Computed values

tetragonal LiBa₄Ga₅Se₁₂ in P4̄2₁c | LAK | ΔEf: -1.42 eV per atom